- WO2Cl2 (Pmc21, #26), F replacing O (F_O), site 2a at 0 0.49 0.48: r2SCAN+rVV10 with HSE06 band edges (remark: further charges may be stable; Its formation energy is below zero at every Fermi level, so either the crystal takes up this defect in bulk, or a competing phase that would limit it isn't listed) emission width at 300 K (hole capture at charge 0) 0.46 eV
- TlAsO2 (Cc): r2SCAN+rVV10 electron mass (at 15° from a) 0.45 m_e, electron mass (along b) 0.55 m_e, electron mass (at 15° from the normal to the ab plane) 0.59 m_e
- Mg6GaAl2 (C2/c, #15): r2SCAN meta-GGA permittivity at 633 nm (ε1) -33, permittivity at 633 nm (ε2) 21
- Ti3Co5Al2 (P4/mmm), +1.2% biaxial strain in the (001) plane: PBEsol+DMFT largest lasting moment of a d shell in the paramagnet 0.502 μB, largest instantaneous moment of a d shell 1.604 μB, mass enhancement of the quasiparticles 1.549
- kesterite Cu2BeSnSe4, Cu vacancy (V_Cu), site 2a at 0 0 0, in the growth that favours it most: r2SCAN with HSE06 band edges formation energy with Fermi level in mid gap 0.21 eV
- Ni2CuZn3 (P4/mmm, #123): r2SCAN meta-GGA width of hyperbolic range 0.00 eV, mean interband ε2 from 800 to 2500 nm 27
- ScTaO4 (Pnc2, #30), Zr replacing Sc (Zr_Sc), in the growth that favours it most: r2SCAN with HSE06 band edges (remark: further charges may be stable) formation energy with Fermi level in mid gap -1.54 eV
- Mg2PtSi (P63/mmc, #194): PBEsol + spin-orbit coupling superconducting temperature at other mu star (0.10) 0.00 K, superconducting temperature at other mu star (0.16) 0.00 K